Computed values

Calculations on GeO5SrV [C2/c, No. 15] with r2SCAN+U yield an energy above hull of 1 meV/atom and a density of 4.84 g/cm³. With r2SCAN+rVV10, we obtain for the cubic Th(100)/tetragonal NbAs(001) interface, lattice match 2 a shortest distance across of 3.11 Å. Calculations on Sm2O3 [P-3m1] with r²SCAN (remark: 4f levels left out) yield a density of 7.89 g/cm³. Measurements on Sm2O3 (phase not stated) find a density of 7.43 g/cm³ (288 K, pycnometry). Calculations on the (001) surface plane of GaS9Y5 [P-1, No. 2] (2 S termination above Y, from the bulk band edges) with r2SCAN+rVV10 yield a surface ionization energy of 6.38 eV. With r2SCAN+rVV10, we obtain for C13H13NO4 [C2, No. 5] a field gradient Vzz (N) of -3.18 ×10²¹ V/m², a field gradient's asymmetry (N) of 0.12, a quadrupole coupling size (N) of 1.57 MHz and a highest NQR line (N) of 1.23 MHz. With HSE06+SOC, we obtain for free carriers (electrons) in NaClO4·2H2O [P-1, No. 2] a Seebeck coefficient at 600 K (doping 1e+18 per cm³) of -511 μV/K, a Seebeck coefficient at 600 K (doping 1e+19 per cm³) of -315 μV/K and a Seebeck coefficient at 600 K (doping 1e+20 per cm³) of -137 μV/K. With r²SCAN, we obtain for Ge2Rh2Y [I4/mmm, No. 139] a rms displacement along one axis at 0 K (Y) of 0.041 Å, a rms displacement along one axis at 0 K (Rh) of 0.034 Å and a rms displacement along one axis at 0 K (Ge) of 0.038 Å. Calculations on AgCa3Sn12 [P4/mmm, No. 123] with r²SCAN yield a unscreened plasma energy of free electrons of 5.03 eV, a least unscreened plasma energy over polarisations of 4.81 eV, a lowest plasmon of 12.74 eV, a plasmonic quality −ε1/ε2 at 633 nm of 1.7, a sunlight absorbed by an opaque piece of 17 % and a daylight through a 10 nm film of 18 %. Calculations on BaCa2Se4Zn [Cmcm, No. 63] with r2SCAN+rVV10 yield an electron density of states mass of 0.48 m_e, an effective density of conduction states at 300 K of 8.4e+18 per cm³, a distance to the next conduction band of 0.19 eV, a hole mass of 0.76 m_e, a hole density of states mass of 0.96 m_e and an effective density of valence states at 300 K of 2.4e+19 per cm³. With r²SCAN, we obtain for AsBaGaO [P63mc, No. 186] an electronic permittivity of 7.68, an ionic permittivity of 5.92, a refractive index of 2.77, a birefringence of 0.771, a reflectance below the gap of 0.221 and an electronic polarisability of 15.2 Å³ per formula unit. With r2SCAN with HSE06 band edges, we obtain for Sn incorporated on the Bi sublattice in Bi3O7Ta [P-1, No. 2] (2i, frac. coords. 0.27 0.54 0.87, growth conditions minimizing the defect's E_form) a formation energy with Fermi level at valence band top (charge 0) of 2.18 eV and a formation energy with Fermi level at valence band top (charge -1) of 3.30 eV. Calculations on the cubic Li(110)/cubic Co2FeAl(110) interface with r2SCAN+rVV10 yield a work of separation of 2.05 J/m², a shortest distance across of 2.41 Å and a contact potential of -1.56 eV. Calculations on Sn3S2Cl2 [C2/m] with r2SCAN+rVV10 shifted to the HSE06 gap yield a refractive index at long wavelengths of 2.86, an electronic permittivity of 8.16, a refractive index at 589 nm of 3.52, a birefringence at long wavelengths of 0.365, a birefringence at 589 nm of 1.050 and an onset of direct absorption at 1 per μm of 1.99 eV. Calculations on Rh2Co3Ni [C2/m] with r²SCAN yield a lowest optical phonon at the zone centre (negative if imaginary) of 120.7 cm⁻¹. Calculations on Mg incorporated on the Al sublattice in Al3C3Sc [P63/mmc, No. 194] (Wyckoff position 4f (1/3, 2/3, 0.63), most favorable growth conditions for the defect) with r2SCAN with HSE06 band edges yield a formation energy with Fermi level at valence band top (charge 0) of 1.04 eV and a formation energy with Fermi level at valence band top (charge -1) of 1.04 eV. With r²SCAN, we obtain for the (100) surface plane of CsCl-type CaPd (Ca termination above Pd and, on the other side, Pd termination above Ca) a mean surface energy of 1.33 J/m² and a mean tensile surface stress averaged over directions of -0.8 N/m. Calculations on Y4In3Ga(AsO4)8 [I-42m] with B3LYP yield a formation energy of -1.96 eV/atom. Calculations on Heusler AlCu2Ti with r2SCAN, for the best-conducting or the mean polarisation yield a photon energy at which transitions between bands give an ε2 of 1 for the best-conducting or the mean polarisation of 0.33 eV. With r2SCAN+rVV10 shifted to the HSE06 gap, we obtain for BeCl5K3 [I4/mcm, No. 140] an onset of direct absorption at 1 per μm of 6.92 eV, a computed onset above band gap of 0.24 eV, an onset of direct absorption at 10 per μm of 7.94 eV, a direct absorption at 589 nm of 0.00 per μm and an efficiency of an ideal solar cell 0.5 μm thick by direct absorption of 0.0 %. With r²SCAN, we obtain for TaFeCoGa [F-43m] a bulk modulus of 195 GPa. With r²SCAN, we obtain for Ag2Ca6Rh [P-62m, No. 189] a shear modulus of 16.1 GPa, a Young's modulus of 41.9 GPa, a Poisson ratio of 0.30, a density of 3.63 g/cm³, a hydrostatic bulk modulus of 34.8 GPa and a universal anisotropy index of 0.57. Calculations on La6Ir2TeSe3 [C2/m] with r2SCAN+rVV10 yield a mean Bader basin volume (La) of 22.9 Å³, a mean Bader basin volume (Ir) of 33.8 Å³, a mean Bader basin volume (Te) of 38.9 Å³ and a mean Bader basin volume (Se) of 34.6 Å³. Calculations on Ga incorporated on the Si sublattice (next to 5 Ir and 4 Ta) in IrSiTa [P21/m, No. 11] (substitution level 1/12) with HSE06 (remark: doubtful: it includes the strain energy of another functional's geometry) yield a substitution energy of 1.27 eV. Calculations on NbO2F [Cc] with r²SCAN yield a mean phonon frequency (Nb) of 263 cm-1, a mean phonon frequency (O) of 419 cm-1 and a mean phonon frequency (F) of 265 cm-1.